Within r2SCAN+rVV10, Ba2RhPt (space group No. 160) is found to have a distance to the convex hull of 22 meV/atom, an atomization energy per atom of 4.61 eV per atom, a density of states at the Fermi energy of 0.30 per eV per atom, a γ_bare of 2.80 mJ/(mol K²), a ρ of 6.55 g/cc and a DFT+SOC formation energy of -0.491 eV per atom.

Ti4AlSnC2 (space group No. 187) was studied in DFT-r2SCAN, where its distance to the convex hull equals 28 meV/atom, its atomization energy per atom equals 5.89 eV per atom, its density of states at the Fermi energy equals 0.35 per eV per atom, its γ_bare equals 6.72 mJ/(mol K²), its ρ equals 5.22 g/cc and its DFT+SOC formation energy equals -0.791 eV per atom.